crystal	space group	case	theory	remark	result
monoclinic HfO2	P21/c	Nb on Hf's site next to S on O's site	r²SCAN	Nb_Hf–S_O(+7) may not be converged; the host may rearrange around S_O(+6); S_O(+6) may not be converged; a level of Nb_Hf–S_O may be missing	association energy for Nb_Hf^{+} + S_O^{6+} → (Nb_Hf–S_O)^{7+} (positive means attraction) -1.31 eV
4H-SiC	-	P substitutional on C complexed with a Mg substitutional on Si (P_C–Mg_Si)	HSE06	-	association energy for Mg_Si^{+} + P_C^{+} → (Mg_Si–P_C)^{2+} (positive means attraction) 0.28 eV; association energy for Mg_Si^{0} + P_C^{+} → (Mg_Si–P_C)^{+} (positive means attraction) 0.53 eV; association energy for Mg_Si^{-} + P_C^{+} → (Mg_Si–P_C)^{0} (positive means attraction) 0.78 eV; association energy for Mg_Si^{2-} + P_C^{+} → (Mg_Si–P_C)^{-} (positive means attraction) 1.07 eV